Computed values

[DFT-r2SCAN] BaMg2FeH8 (P-3m1), 300 K: lattice thermal conductivity = 5.8 W/(m K), isotopically pure lattice thermal conductivity = 5.9 W/(m K), lattice thermal conductivity in 100 nm grains = 4.0 W/(m K), lattice thermal diffusivity = 3.0 mm²/s, isochoric heat capacity = 1.93 MJ/(m³ K), heat capacity weighted anharmonic linewidth percent of frequency = 3.5
[r2SCAN+U] Al2V2O7 (C2/c), at 300 K: lattice thermal conductivity (a) = 4.9 W/(m K), lattice thermal conductivity (b) = 4.9 W/(m K), lattice thermal conductivity (c) = 4.5 W/(m K)
[DFT-r2SCAN] TiV2Se4 (C2/m), at 300 K: lattice thermal conductivity (a) = 5.0 W/(m K), lattice thermal conductivity (b) = 6.7 W/(m K), lattice thermal conductivity (c) = 4.5 W/(m K)
[r2SCAN+rVV10] digallium pentatelluride (Ga2Te5) (I4/m), 600 K: lattice thermal conductivity (a) = 1.2 W/(m K), lattice thermal conductivity (b) = 1.2 W/(m K), lattice thermal conductivity (c) = 2.0 W/(m K)
[DFT-r2SCAN] CuCrHfS4 (Cm), 300 K: lattice thermal conductivity = 4.2 W/(m K), isotopically pure lattice thermal conductivity = 4.3 W/(m K), lattice thermal conductivity in 100 nm grains = 2.3 W/(m K), lattice thermal diffusivity = 2.2 mm²/s, isochoric heat capacity = 1.91 MJ/(m³ K), heat capacity weighted anharmonic linewidth percent of frequency = 3.1
[DFT-r2SCAN] Si3C (P-4m2), at 600 K (remark: metallic, and in good metals electrons carry most of the heat; the lattice part leaves out scattering by electrons, so may be too high): lattice thermal conductivity (a) = 38 W/(m K), lattice thermal conductivity (b) = 38 W/(m K), lattice thermal conductivity (c) = 34 W/(m K)
[DFT-r2SCAN] scandium oxyorthosilicate (Sc2SiO5) (I4_1/amd), 600 K: lattice thermal conductivity = 5.0 W/(m K), isotopically pure lattice thermal conductivity = 5.0 W/(m K), lattice thermal conductivity in 100 nm grains = 4.4 W/(m K), lattice thermal diffusivity = 1.7 mm²/s, isochoric heat capacity = 2.99 MJ/(m³ K), heat capacity weighted anharmonic linewidth percent of frequency = 4.6
[DFT-r2SCAN] Cu2MnCr3Se8 (R-3m), 600 K (remark: metallic, and in good metals electrons carry most of the heat; the lattice part leaves out scattering by electrons, so may be too high): lattice thermal conductivity (a) = 5.0 W/(m K), lattice thermal conductivity (b) = 5.0 W/(m K), lattice thermal conductivity (c) = 4.7 W/(m K)